Simulation summary

Q: What does HSE give for an O interstitial (O(i)) in NaRhZrO4 (Imma)?
A: The transition level above valence band (0/-1) is 1.72 eV, the transition level below conduction band (0/-1) is 1.36 eV, the transition level above valence band (-1/-2) is 2.27 eV and the transition level below conduction band (-1/-2) is 0.81 eV.

Q: What does r2SCAN+U give for orthoferrite SmFeO3?
A: The highest phonon frequency is 656 cm-1, the mean phonon frequency is 323 cm-1, the Debye temperature of the mean phonon frequency is 620 K, the widest phonon gap is 53 cm-1, the zero point energy is 60.1 meV/atom and the isochoric specific heat at 298 K is 0.393 J/(g K).

Q: What does r2SCAN+DMFT at 600 K with a fixed double counting, paramagnetic give for PrCoSi (P4/nmm) (double counting: fixed, bands: r2scan, kelvin: 600) (remark: 4f levels left out; 4f moments left out)?
A: The paramagnet's gap by DMFT is 0.0 eV and the paramagnet's largest lasting local moment along one axis by DMFT is 0.28 μB.

Q: What does r2SCAN + spin-orbit coupling give for hole transport in SrZn2O3 (Immm)?
A: The Seebeck coefficient at 600 K (doping 1e+18 per cm³) is 725 μV/K, the Seebeck coefficient at 600 K (doping 1e+19 per cm³) is 527 μV/K, the Seebeck coefficient at 600 K (doping 1e+20 per cm³) is 330 μV/K and the Seebeck coefficient at 600 K (doping 1e+21 per cm³) is 138 μV/K.

Task: estimate the HSE result for P on Si's site next to interstitial H in HfSiO4 (I41/amd).
Answer: binding energy (positive if they attract) (Fermi level at the valence band's top) -0.37 eV, binding energy (positive if they attract) (Fermi level at mid-gap) -0.37 eV and binding energy (positive if they attract) (between neutral defects) 3.93 eV

Q: What does r2SCAN with HSE06 band edges give for Li on Zn's site in ZnAl2GeN4 (I-42m) (in equilibrium with the phases into which the crystal would decompose) (remark: further charges may be stable)?
A: The formation energy with Fermi level at valence band top (charge 0) is 2.29 eV and the formation energy with Fermi level at valence band top (charge -1) is 3.24 eV.

Q: What does r2SCAN+U+rVV10 give for AgMn5I12 (C2/m)?
A: The formation energy is -0.72 eV per atom.

Q: What does r²SCAN give for URu2Rh (P4/mmm)?
A: The field gradient Vzz (Ru) is -8.51 ×10²¹ V/m², the field gradient's asymmetry (Ru) is 0.10, the quadrupole coupling size (Ru) is 94.6 MHz, the highest NQR line (Ru) is 28.3 MHz, the field gradient Vzz (Rh) is -7.37 ×10²¹ V/m² and the field gradient's asymmetry (Rh) is 0.00.

Q: What does r²SCAN give for Sc5Zr (Amm2)?
A: The magnetisation is 0.021 T and the spin polarisation at Fermi level is 2 %.

Task: estimate the r2SCAN with HSE06 band edges result for Ge on Se's site in Ag2BeGeSe4 (I-4).
Answer: unpaired electrons (charge +1) 1, unpaired electrons (charge 0) 0.00 and unpaired electrons (charge -1) 1

Task: estimate the r²SCAN result for the (010) surface of K4P3 (Cmcm).
Answer: surface energy 0.26 J/m²

Task: estimate the r²SCAN result for chromium(III) sulfide (P-1).
Answer: magnetic moment 0.00 μB per atom

Q: What does HISS give for Sc3IrPt2 (C2/m) (remark: doubtful: the cells may differ in a second way, such as a distortion that only some of them made, so their differences needn't come from the stated change)?
A: The density of states within about 0.4 eV of the Fermi level is 0.414 states/eV per atom.

Task: estimate the GGA-PBEsol result for a Ba substitutional on Sr (Ba(Sr)) in Sr2CaPd4In3 (C222) (sublattice concentration 1/6).
Answer: density of states within about 0.4 eV of the Fermi level 0.560 states/eV per atom

Task: estimate the HSE result for CsAgUSe3 (Cmcm).
Answer: calculated least direct gap 2.04 eV

Q: What does r²SCAN give for Ca3Ni7Pd2 (R-3m)?
A: The plasma frequency is 3.19 eV, the rms Fermi velocity is 3.25 ×10⁵ m/s, the resistivity times mean free path is 18.0 ×10⁻¹⁶ Ω m², the lowest plasma frequency is 2.71 eV, the highest plasma frequency is 3.41 eV and the resistivity times mean free path along best axis is 16.1 ×10⁻¹⁶ Ω m².

Task: estimate the r²SCAN result for BaPtAuAs2 (P4/nmm).
Answer: plasma frequency 3.87 eV, rms Fermi velocity 7.00 ×10⁵ m/s, resistivity times mean free path 24.1 ×10⁻¹⁶ Ω m², lowest plasma frequency 2.66 eV, highest plasma frequency 4.35 eV and resistivity times mean free path along best axis 19.3 ×10⁻¹⁶ Ω m²

Q: What does r²SCAN give for Sc8P3Te3S (R-3m)?
A: The states at Fermi level with spin-orbit coupling is 0.47 per eV per atom.

Task: estimate the r²SCAN result for Y3PdN (Cmcm).
Answer: electrons per atom (filled shells, Y 4d) 1.8, band centre from the Fermi level (filled shells, Y 4d) -2.05 eV, electrons per atom (filled shells, Pd 4d) 9.3, band centre from the Fermi level (filled shells, Pd 4d) -3.28 eV, electrons per atom (filled shells, N 2p) 4.2 and band centre from the Fermi level (filled shells, N 2p) -3.42 eV

Q: What does r2SCAN with HSE06 band edges give for a Si substitutional on N (Si(N)) in magnesium cyanamide (R-3m) (remark: further charges may be stable)?
A: The transition level above valence band (+3/+1) is 1.40 eV, the transition level below conduction band (+3/+1) is 3.68 eV, the transition level above valence band (0/-1) is 3.37 eV and the transition level below conduction band (0/-1) is 1.72 eV.

Q: What does rVV10 give for PdSe2Br6 (P-1) (at 3 GPa) (remark: without LO-TO splitting)?
A: The highest zone-center phonon is 261 cm⁻¹.

Task: estimate the r²SCAN result for the (100) surface of Hf3Sn2S8 (C2/m) (ending in Sn over 4 S, from the bulk band edges).
Answer: surface electron affinity 3.78 eV

Task: estimate the r2SCAN+rVV10 result for CuGaCOCl4 (P-1).
Answer: electrons per atom (filled shells, Cu 3d) 9.7, band centre from the valence band top (filled shells, Cu 3d) -0.87 eV, electrons per atom (filled shells, Ga 4s) 0.9, band centre from the valence band top (filled shells, Ga 4s) -8.86 eV, electrons per atom (filled shells, Ga 4p) 0.9 and band centre from the valence band top (filled shells, Ga 4p) -3.87 eV

Task: estimate the MACE-MPA-0 (machine-learned potential) result for YAgSSe (R-3m).
Answer: lowest optical phonon at the zone centre (negative if imaginary) 48.36 cm⁻¹